## ZrSnO4 in Cmmm
r2SCAN results
electron polaron coupling constant α: 1.51
Eb (electron polaron): 121 meV
electron-polaron mass m_pol: 0.54 m_0
Fröhlich polaron coupling constant for holes: 3.16
binding energy E_pol of a hole polaron: 258 meV
m_pol (holes): 3.5 m_0

## TiIrAl in P63/mmc
r2SCAN results
average QTAIM charge of Ti: 1.34 e
average QTAIM charge of Ir: -3.15 e
average QTAIM charge of Al: 1.80 e

## tetragonal Ba-Zn-In-Sn compound BaZnIn₂Sn in I4mm
r2SCAN results
computed fundamental gap including spin–orbit effects: 0.00 eV

## monoclinic LaBi₅O₉ (lanthanum bismuth oxide) in Cm
r2SCAN+rVV10 shifted to the HSE06 gap results
computed absorption edge offset above Eg: 0.27 eV
photon energy hν at the 10 per micron onset of direct absorption: 3.66 eV
linear absorption coefficient (direct transitions, 589 nm): 0.00 per μm
limiting efficiency of a 0.5-micrometre-thick solar cell based on the direct absorption spectrum: 13.2 %